We ran r2SCAN+rVV10 on B0.38Ca0.33Al0.29OxNy glass (N/(N+O) = 0.44) (remark: a learned potential made the glass) and found that its bond length averaged over all bonds is 2.011 angstrom and its energy of formation is -2.202 eV/atom.